First-principles data

r2SCAN run on TaPt5Zn4 [No. 123] (remark: metallic, and in good metals electrons carry most of the heat) finished: Pugh's ductility index (B/G) = 2.56, longitudinal speed of sound = 4.40 km s⁻¹, shear wave velocity = 2.23 km s⁻¹, average sound speed v_avg = 2.50 km s⁻¹, Debye temperature θ_D = 304 K, minimum lattice thermal conductivity κ_min = 0.83 W/m·K
r2SCAN run on TiNi2Zn [No. 225] (remark: metallic, and in good metals electrons carry most of the heat) finished: Pugh's ductility index (B/G) = 2.91, longitudinal speed of sound = 5.78 km s⁻¹, shear wave velocity = 2.81 km s⁻¹, average sound speed v_avg = 3.15 km s⁻¹, Debye temperature θ_D = 407 K, minimum lattice thermal conductivity κ_min = 1.2 W/m·K
r2SCAN run on V2Mn3CoGa2 [No. 160] (remark: metallic, and in good metals electrons carry most of the heat) finished: Pugh's ductility index (B/G) = 2.08, longitudinal speed of sound = 5.07 km s⁻¹, shear wave velocity = 2.74 km s⁻¹, average sound speed v_avg = 3.06 km s⁻¹, Debye temperature θ_D = 384 K, minimum lattice thermal conductivity κ_min = 1.0 W/m·K
r2SCAN run on Mg6RhPd5 [Cmmm] (remark: metallic, and in good metals electrons carry most of the heat) finished: Pugh's ductility index (B/G) = 3.17, longitudinal speed of sound = 4.69 km s⁻¹, shear wave velocity = 2.21 km s⁻¹, average sound speed v_avg = 2.49 km s⁻¹, Debye temperature θ_D = 297 K, minimum lattice thermal conductivity κ_min = 0.82 W/m·K
r2SCAN run on Ti8CoCu3 [No. 123] (remark: metallic, and in good metals electrons carry most of the heat) finished: Pugh's ductility index (B/G) = 2.17, longitudinal speed of sound = 6.13 km s⁻¹, shear wave velocity = 3.28 km s⁻¹, average sound speed v_avg = 3.66 km s⁻¹, Debye temperature θ_D = 442 K, minimum lattice thermal conductivity κ_min = 1.2 W/m·K
r²SCAN+rVV10 run on C7H10N2O5 [No. 4] finished: Pugh's ductility index (B/G) = 1.99, longitudinal speed of sound = 4.76 km s⁻¹, shear wave velocity = 2.61 km s⁻¹, average sound speed v_avg = 2.91 km s⁻¹, Debye temperature θ_D = 432 K, minimum lattice thermal conductivity κ_min = 1.4 W/m·K
r²SCAN+rVV10 run on Ba6Te5S [No. 12] finished: Pugh's ductility index (B/G) = 1.73, longitudinal speed of sound = 3.46 km s⁻¹, shear wave velocity = 1.98 km s⁻¹, average sound speed v_avg = 2.20 km s⁻¹, Debye temperature θ_D = 189 K, minimum lattice thermal conductivity κ_min = 0.35 W/m·K
r2SCAN run on NiRhPtZn [No. 119] (remark: metallic, and in good metals electrons carry most of the heat) finished: Pugh's ductility index (B/G) = 2.90, longitudinal speed of sound = 4.85 km s⁻¹, shear wave velocity = 2.36 km s⁻¹, average sound speed v_avg = 2.65 km s⁻¹, Debye temperature θ_D = 333 K, minimum lattice thermal conductivity κ_min = 0.95 W/m·K
r2SCAN run on Ti5WAl2 [No. 139] (remark: metallic, and in good metals electrons carry most of the heat) finished: Pugh's ductility index (B/G) = 1.95, longitudinal speed of sound = 6.12 km s⁻¹, shear wave velocity = 3.38 km s⁻¹, average sound speed v_avg = 3.77 km s⁻¹, Debye temperature θ_D = 441 K, minimum lattice thermal conductivity κ_min = 1.1 W/m·K
r²SCAN+U run on Ba2CoRuO6 [No. 12] finished: Pugh's ductility index (B/G) = 2.21, longitudinal speed of sound = 5.47 km s⁻¹, shear wave velocity = 2.91 km s⁻¹, average sound speed v_avg = 3.25 km s⁻¹, Debye temperature θ_D = 408 K, minimum lattice thermal conductivity κ_min = 1.1 W/m·K
r2SCAN run on Zr2CuAl4 [No. 63] (remark: metallic, and in good metals electrons carry most of the heat) finished: Pugh's ductility index (B/G) = 1.76, longitudinal speed of sound = 6.55 km s⁻¹, shear wave velocity = 3.72 km s⁻¹, average sound speed v_avg = 4.14 km s⁻¹, Debye temperature θ_D = 478 K, minimum lattice thermal conductivity κ_min = 1.2 W/m·K
r2SCAN run on Sc3ZrPd4 [R-3m] (remark: metallic, and in good metals electrons carry most of the heat) finished: Pugh's ductility index (B/G) = 3.21, longitudinal speed of sound = 4.80 km s⁻¹, shear wave velocity = 2.25 km s⁻¹, average sound speed v_avg = 2.53 km s⁻¹, Debye temperature θ_D = 287 K, minimum lattice thermal conductivity κ_min = 0.75 W/m·K
r2SCAN run on LaSc2Cu4Al [No. 166] (remark: metallic, and in good metals electrons carry most of the heat) finished: Pugh's ductility index (B/G) = 2.75, longitudinal speed of sound = 4.31 km s⁻¹, shear wave velocity = 2.13 km s⁻¹, average sound speed v_avg = 2.39 km s⁻¹, Debye temperature θ_D = 269 K, minimum lattice thermal conductivity κ_min = 0.68 W/m·K
r²SCAN+rVV10 run on Sc3Te4 [No. 65] (remark: metallic, and in good metals electrons carry most of the heat) finished: Pugh's ductility index (B/G) = 1.50, longitudinal speed of sound = 4.28 km s⁻¹, shear wave velocity = 2.54 km s⁻¹, average sound speed v_avg = 2.81 km s⁻¹, Debye temperature θ_D = 276 K, minimum lattice thermal conductivity κ_min = 0.56 W/m·K
r2SCAN run on W6Fe7 [No. 166] (remark: metallic, and in good metals electrons carry most of the heat) finished: Pugh's ductility index (B/G) = 1.97, longitudinal speed of sound = 5.05 km s⁻¹, shear wave velocity = 2.78 km s⁻¹, average sound speed v_avg = 3.10 km s⁻¹, Debye temperature θ_D = 390 K, minimum lattice thermal conductivity κ_min = 1.1 W/m·K
r2SCAN run on LiHoO2 [No. 14] finished: Pugh's ductility index (B/G) = 2.23, longitudinal speed of sound = 5.31 km s⁻¹, shear wave velocity = 2.81 km s⁻¹, average sound speed v_avg = 3.14 km s⁻¹, Debye temperature θ_D = 401 K, minimum lattice thermal conductivity κ_min = 1.1 W/m·K
r2SCAN run on Ba7Cl2F12 [No. 174] finished: Pugh's ductility index (B/G) = 2.35, longitudinal speed of sound = 4.22 km s⁻¹, shear wave velocity = 2.20 km s⁻¹, average sound speed v_avg = 2.46 km s⁻¹, Debye temperature θ_D = 272 K, minimum lattice thermal conductivity κ_min = 0.66 W/m·K
r2SCAN run on diboron trisulfide [No. 9] finished: Pugh's ductility index (B/G) = 1.16, longitudinal speed of sound = 8.20 km s⁻¹, shear wave velocity = 5.19 km s⁻¹, average sound speed v_avg = 5.71 km s⁻¹, Debye temperature θ_D = 701 K, minimum lattice thermal conductivity κ_min = 1.8 W/m·K
r2SCAN run on Ba2PdNbO6 [No. 225] (remark: metallic, and in good metals electrons carry most of the heat) finished: Pugh's ductility index (B/G) = 5.87, longitudinal speed of sound = 5.27 km s⁻¹, shear wave velocity = 1.97 km s⁻¹, average sound speed v_avg = 2.23 km s⁻¹, Debye temperature θ_D = 277 K, minimum lattice thermal conductivity κ_min = 0.89 W/m·K
r2SCAN run on Ca2ZnBiN [No. 123] (remark: metallic, and in good metals electrons carry most of the heat) finished: Pugh's ductility index (B/G) = 1.45, longitudinal speed of sound = 4.63 km s⁻¹, shear wave velocity = 2.77 km s⁻¹, average sound speed v_avg = 3.07 km s⁻¹, Debye temperature θ_D = 333 K, minimum lattice thermal conductivity κ_min = 0.75 W/m·K
r2SCAN run on Zr6RhZn [No. 148] (remark: metallic, and in good metals electrons carry most of the heat) finished: Pugh's ductility index (B/G) = 3.13, longitudinal speed of sound = 4.53 km s⁻¹, shear wave velocity = 2.14 km s⁻¹, average sound speed v_avg = 2.41 km s⁻¹, Debye temperature θ_D = 262 K, minimum lattice thermal conductivity κ_min = 0.66 W/m·K
r2SCAN run on CrIr8 [No. 139] (remark: metallic, and in good metals electrons carry most of the heat) finished: Pugh's ductility index (B/G) = 1.51, longitudinal speed of sound = 5.56 km s⁻¹, shear wave velocity = 3.29 km s⁻¹, average sound speed v_avg = 3.65 km s⁻¹, Debye temperature θ_D = 450 K, minimum lattice thermal conductivity κ_min = 1.2 W/m·K
r²SCAN+rVV10 run on RbNa2Ag3Sb2 [No. 166] finished: Pugh's ductility index (B/G) = 1.62, longitudinal speed of sound = 3.10 km s⁻¹, shear wave velocity = 1.80 km s⁻¹, average sound speed v_avg = 2.00 km s⁻¹, Debye temperature θ_D = 198 K, minimum lattice thermal conductivity κ_min = 0.41 W/m·K
r2SCAN run on Sr2In5Sn4 [C2/m] (remark: metallic, and in good metals electrons carry most of the heat) finished: Pugh's ductility index (B/G) = 3.33, longitudinal speed of sound = 3.00 km s⁻¹, shear wave velocity = 1.39 km s⁻¹, average sound speed v_avg = 1.56 km s⁻¹, Debye temperature θ_D = 151 K, minimum lattice thermal conductivity κ_min = 0.34 W/m·K